r2SCAN gives ScZrAu2 (Pm, No. 6) an energy above the convex hull of 12 meV atom⁻¹, a cohesive energy Ec of 4.86 eV atom⁻¹, a total density of states (TDOS) at EF of 0.64 per eV per atom, a bare electronic specific heat coefficient γ of 6.00 mJ/(mol K²), a mass density of 10.9 g/cm³ and an E_form (SOC) of -0.768 eV atom⁻¹.

r2SCAN+rVV10 predicts that TlNdTe2 (R-3m, No. 166) has a CV,m at 50 K of 64.4 J/(mol K), a CV,m at 100 K of 88.0 J/(mol K), a CV,m at 200 K of 96.4 J/(mol K), a CV,m at 298 K of 98.4 J/(mol K), a CV,m at 600 K of 99.6 J/(mol K) and a CV,m at 1000 K of 99.6 J/(mol K).

PET-OMAD-S (machine-learned potential) predicts that PtCu3 (P63/mmc) has a frequency of the lowest Γ-point optical mode (negative values denote imaginary frequencies) of 59.68 cm-1, a directionally averaged linear coefficient of thermal expansion (CTE) at 300 K of 13.53 ppm/°C, a CTE perpendicular to c at 300 K of 12.54 ppm/°C, a c-axis coefficient of thermal expansion (CTE) at 300 K of 15.50 ppm/°C, an overall Grueneisen parameter (T = 300 K) of 2.391 and an isobaric heat capacity Cp at T = 300 K of 97.36 J/(mol K).

r2SCAN gives BaSrCu3AmO7 (Pmm2, No. 25) a cohesive energy Ec of 4.87 eV atom⁻¹, a total density of states (TDOS) at EF of 0.37 per eV per atom, a bare electronic specific heat coefficient γ of 11.3 mJ/(mol K²), a mass density of 7.53 g/cm³ and an E_form (SOC) of -1.996 eV atom⁻¹.

PBEsol+DMFT predicts that a (100)-oriented film of dinickel silicide (Ni2Si) (about 8 Å thick, with Co for the outermost Ni) has an electronic specific heat coefficient of 6.018 mJ/(mol K²).

r2SCAN predicts that Cu2In2O5 (Pna21) has a vibrational entropy at 50 K of 12.6 J/(mol K), a vibrational entropy at 100 K of 46.8 J/(mol K), a vibrational entropy at 200 K of 122.4 J/(mol K), a vibrational entropy at 298 K of 187.2 J/(mol K), a vibrational entropy at 600 K of 325.8 J/(mol K) and a vibrational entropy at 1000 K of 435.6 J/(mol K).

r2SCAN gives BaCa2Zn6 (P6/mmm, No. 191) an energy above the convex hull of 58 meV atom⁻¹, a cohesive energy Ec of 1.90 eV atom⁻¹, a total density of states (TDOS) at EF of 0.60 per eV per atom, a bare electronic specific heat coefficient γ of 12.69 mJ/(mol K²) and a mass density of 4.72 g/cm³.

r2SCAN predicts that LaNi2SiH (Cmcm, No. 63) has an energy above the convex hull of 14 meV atom⁻¹, a cohesive energy Ec of 4.71 eV atom⁻¹, a total density of states (TDOS) at EF of 0.32 per eV per atom, a bare electronic specific heat coefficient γ of 3.80 mJ/(mol K²) and a mass density of 6.90 g/cm³.

r2SCAN predicts that Ti2VSi6 (C222) has an energy above the convex hull of 27 meV atom⁻¹, a cohesive energy Ec of 5.16 eV atom⁻¹, a total density of states (TDOS) at EF of 0.31 per eV per atom, a bare electronic specific heat coefficient γ of 6.57 mJ/(mol K²) and a mass density of 4.32 g/cm³.

r2SCAN gives PdPtAgAu (R3m) an energy above the convex hull of 55 meV atom⁻¹, a cohesive energy Ec of 4.06 eV atom⁻¹, a total density of states (TDOS) at EF of 0.63 per eV per atom, a bare electronic specific heat coefficient γ of 5.88 mJ/(mol K²), a mass density of 15.6 g/cm³ and an E_form (SOC) of -0.043 eV atom⁻¹.

r2SCAN predicts that MgHf3Ir4 (R-3m, No. 166) has an energy above the convex hull of 55 meV atom⁻¹, a cohesive energy Ec of 7.09 eV atom⁻¹, a total density of states (TDOS) at EF of 0.66 per eV per atom, a bare electronic specific heat coefficient γ of 12.32 mJ/(mol K²), a mass density of 16.27 g/cm³ and an E_form (SOC) of -0.918 eV atom⁻¹.

r2SCAN+rVV10 predicts that La3YAs4 (Cmmm, No. 65) has an energy above the convex hull of 18 meV atom⁻¹, a cohesive energy Ec of 5.47 eV atom⁻¹, a total density of states (TDOS) at EF of 0.04 per eV per atom, a bare electronic specific heat coefficient γ of 0.72 mJ/(mol K²) and a mass density of 5.93 g/cm³.

r2SCAN gives Ag2CuGaSe4 (I-4) an energy above the convex hull of 57 meV atom⁻¹, a cohesive energy Ec of 3.12 eV atom⁻¹, a total density of states (TDOS) at EF of 0.84 per eV per atom, a bare electronic specific heat coefficient γ of 15.84 mJ/(mol K²) and a mass density of 5.80 g/cm³.

r2SCAN predicts that MgRhPdSn (F-43m, No. 216) has an energy above the convex hull of 45 meV atom⁻¹, a cohesive energy Ec of 4.25 eV atom⁻¹, a total density of states (TDOS) at EF of 0.55 per eV per atom, a bare electronic specific heat coefficient γ of 5.16 mJ/(mol K²), a mass density of 9.08 g/cm³ and an E_form (SOC) of -0.617 eV atom⁻¹.

r2SCAN gives CaAg9Sn2 (R-3m, No. 166) an energy above the convex hull of 107 meV atom⁻¹, a cohesive energy Ec of 2.90 eV atom⁻¹, a total density of states (TDOS) at EF of 0.34 per eV per atom, a bare electronic specific heat coefficient γ of 9.6 mJ/(mol K²), a mass density of 8.46 g/cm³ and an E_form (SOC) of -0.033 eV atom⁻¹.

PBEsol+DMFT gives RhPd3 (Pmmn, No. 59) an electronic specific heat coefficient of 32.108 mJ/(mol K²).